DFT results

crystal	symmetry	theory	total magnetic moment per formula unit [μB]
Ti2MgBi2PbO9	P1	HSE06	0.00
Hf2Ba4C2O7	P4/mmm	r2SCAN	0.00